Calculated properties

[HSE06 hybrid DFT] scandium(III) sulfide (C2/m): calculated smallest valence-to-conduction band separation at the same k-point = 2.52 eV, calculated Eg^SOC = 1.89 eV; vs observed: Sc2S3 (Fddd): band gap = 2.8 eV
[r2SCAN+rVV10] Au2Se (Pn-3m): elastic modulus c11 = 69.7 GPa, elastic modulus c12 = 68.0 GPa, elastic modulus c44 = 1.0 GPa
[r2SCAN meta-GGA] YTiIrO6 (C2/c): B0 = 165 GPa
[r2SCAN meta-GGA] Ag3AsS3 (R3c), (11-20) surface (remark: perhaps lowered by a distortion): E_surf = 0.3 J/m²
[r2SCAN meta-GGA] TaFe4Rh (F-43m): log-log slope of magnetic moment versus volume = 1.02, hydrostatic bulk modulus = 195 GPa
[r2SCAN+U] K2CoSiO4 (Pca21): DOS effective mass md* of the conduction band = 0.56 m0, Nc at 300 K = 1e+19 cm^-3, energy offset of the next same-spin conduction band = 0.18 eV, effective mass (holes) = 30 m0, effective hole mass for density of states calculations = 16 m0, VB effective density of states at 300 K = 1.7e+21 cm^-3
[r2SCAN meta-GGA] ordered Ta0.5Nb0.5B (Amm2): elastic modulus c11 = 568 GPa, elastic modulus c12 = 180 GPa, elastic modulus c13 = 133 GPa, elastic modulus c22 = 520 GPa, elastic modulus c23 = 149 GPa, elastic modulus c33 = 568 GPa
[r2SCAN+rVV10] Bi3OS3 (P63/m): magnetic moment = 0.0 μ_B/atom
[r2SCAN+rVV10 with HSE06 band edges] orthorhombic MgSiN2 (100) on a cubic SrTiO3 (110) substrate: valence band offset (MgSiN2 relative to SrTiO3) = 1.46 eV, conduction band offset (MgSiN2 relative to SrTiO3) = 3.71 eV
[r2SCAN with spin–orbit coupling] Cd2Zn2TeSe3 (C2): Seebeck coefficient S of the undoped material at 600 K = -720 uV/K, Seebeck coefficient S of the undoped material at 900 K = -476 uV/K
[r2SCAN+rVV10] Na2MnCrTe4 (P2/m): DOS(EF) (with SOC) = 0.30 per eV per atom
[r2SCAN+rVV10] BaGdCuTe2Se (Cmcm): energy offset ΔE to the next same-spin valence band = 0.02 eV